Computed values

At the r²SCAN+rVV10 level, C₂₆H₁₄F₄I₂N₆ (P-1, #2) shows an elastic constant (C24) of 4.1 GPa, an elastic constant (C25) of 1.1 GPa, an elastic constant (C26) of 0.1 GPa, an elastic constant (C34) of 1.6 GPa, an elastic constant (C35) of -3.0 GPa and an elastic constant (C36) of -2.2 GPa.